Simulation summary

Formula; Symmetry; Method; Result
CdHg2Cs2Te4; Ibam; r2SCAN+rVV10; unit cell volume (36 atoms) 1380 Å³
ZrPdSe4; P2/m; rev-vdW-DF2; "unit cell volume (6 atoms) 135.5 Å³; volume per atom 22.59 Å³"
Zn2CdO3; Cm; GGA-PBEsol; "unit cell volume 316.1 Å³; number of atoms in the cell 24; volume per atom 13.17 Å³"
HfSnS3Se; Cm; rev-vdW-DF2; unit cell volume (Z = 2) 284.3 Å³
CuGdEuO4; I4mm; r2SCAN+U; "unit cell volume (14 atoms) 179.9 Å³; volume per atom 12.85 Å³"
B4NP2As; Pmm2; DFT-LDA; unit cell volume (8 atoms) 112.1 Å³
PtK2S2; Cmc2_1; GGA-PBEsol; "unit cell volume 486.7 Å³; number of atoms in the cell 20"
WTiGe4; F222; GGA-PBEsol; "unit cell volume 365.0 Å³; number of atoms in the cell 24"
Ni3Co3Ru2; P4mm; MACE-MPA-0 (machine-learned potential); "unit cell volume 93.98 Å³; number of atoms in the cell 8"
Sn3Ni4Sb; Cm; WC; "unit cell volume 268.6 Å³; number of atoms in the cell 16"
Ti2Rb4NH2OF15; P1; r²SCAN; "unit cell volume 375.8 Å³; number of atoms in the cell 25; volume per atom 15.03 Å³"
Ni2W; Cmcm; HISS; "unit cell volume 142.1 Å³; number of formula units Z 4"
high-temperature clinoenstatite (MgSiO3); C2/c; PET-OMat-S (machine-learned potential); "unit cell volume 446.9 Å³; number of atoms in the cell 40"
ordered ZrTe0.75S0.25; P-6m2; r²SCAN; unit cell volume (8 atoms) 181.9 Å³
Nb2RuZrN4; P-6m2; GGA-PBEsol; "unit cell volume 84.80 Å³; number of atoms in the cell 8"
wurtzite CdSe; P6_3mc; Stillinger-Weber (force field); "unit cell volume (Z = 2) 110.7 Å³; volume per atom 27.68 Å³"
VMgN2; R-3m; GGA-PBEsol; "unit cell volume (hexagonal axes) 108.1 Å³; number of atoms in the cell 12"
Re2MoB2; P4/mbm; r²SCAN; unit cell volume (Z = 2) 111.4 Å³
TaSi3C2Ge2; P3m1; rVV10; "unit cell volume 125.7 Å³; number of atoms in the cell 8"
ordered Ga2BiAs0.75Sb0.25; P3m1; GGA-PBEsol; "unit cell volume 444.8 Å³; number of atoms in the cell 16"
Li2Sr2MgTl5; P4/mbm; r²SCAN; "unit cell volume (Z = 2) 521.0 Å³; volume per atom 26.05 Å³"
Cd2AuAg3O8; P-1; PET-OMAD-S (machine-learned potential); "unit cell volume (14 atoms) 173.1 Å³; volume per atom 12.37 Å³"
Sn3O4; P2_1/c; rVV10; "unit cell volume 241.1 Å³; number of atoms in the cell 14; volume per atom 17.22 Å³"
MoTa4Ti; P-1; N12; "unit cell volume 102.2 Å³; number of atoms in the cell 6; volume per atom 17.03 Å³"